PET-MAD-S 1.6+D3(BJ) (machine-learned potential) run on CdHgSSe [P3m1] finished: volume of the unit cell (4 atoms) = 108.2 Å³, volume per atom = 27.05 Å³
PBEsol run on ZrGe3Si2N8 [C2] finished: volume of the unit cell (Z = 2) = 313.9 Å³
r²SCAN run on SnNi3Ge2 [P6/mmm] finished: volume of the unit cell = 88.67 Å³, number of formula units Z = 1
PBE run on Cs3Ag3Sb2 [R-3m] finished: volume of the unit cell (hexagonal axes) = 937.7 Å³, number of formula units Z = 3